formula & symmetry & case & method & result & experiment \\
\hline
monoclinic H6TeO6 & - & - & r²SCAN+rVV10 shifted to the HSE06 gap & refractive index at 589 nm for light polarized along b 1.61; refractive index for 589 nm light polarised at an angle of 40° to the a-axis 1.61; RI at 589 nm (49° from the c axis) 1.64 & - \\
pure-silica zeolite A (SiO2) & - & - & DFT (r2SCAN) & bulk modulus of elasticity 43.2 GPa & SiO2 (amorphous, fused quartz): bulk modulus 36.5 GPa (approximate) \\
Al2CS & #115 & - & MS2 & electron band mass 0.27 m_0 & - \\
TaNbGe & Fmmm & +1% uniaxial strain along [001] & SevenNet-0 (machine-learned potential) & lowest q = 0 optical phonon frequency ν_opt (minus sign if imaginary) 60.96 1/cm & - \\
LaAu8Ga4 & I4/mmm & - & DFT (r2SCAN) & density of states at the Fermi energy including spin-orbit interaction 0.34 per eV per atom & - \\
Rh6SrSe8 & #148 & - & DFT (r2SCAN) & imaginary part of the dielectric constant due to interband transitions at 0.5 eV 25; imaginary part of the dielectric constant due to interband transitions at 0.75 eV 29; imaginary part of the dielectric constant due to interband transitions at 1 eV 18; imaginary part of the dielectric constant due to interband transitions at 1.25 eV 20; imaginary part of the dielectric constant due to interband transitions at 1.5 eV 19; imaginary part of the dielectric constant due to interband transitions at 2 eV 18 & - \\
Mg2Zr2C & R-3m & - & DFT (r2SCAN) & formation energy from the elements -0.4 eV atom⁻¹ & - \\
Li4CeO4 & Cmcm & - & DFT (r2SCAN) & formation energy from the elements -2.5 eV atom⁻¹ & - \\
hambergite (Be2BO4H) & - & - & PBE0 & static dielectric constant ε0 5 & - \\
Ti3CNS & #164 & - & DFT (r2SCAN) & imaginary part of the dielectric constant due to interband transitions at 3 eV 7.4; imaginary part of the dielectric constant due to interband transitions at 5 eV 8.5 & - \\
Al2AuPd4Y & #139 & - & DFT (r2SCAN) & D(EF) 0.21 per eV per atom & - \\
Li4Rb2KCsTe4 & #107 & +1.5% equibiaxial strain in (001), other strain components zero & DFT-PBEsol & strain energy 1.965 meV/atom; ⟨σ∥⟩ (tension positive) 0.645 GPa & - \\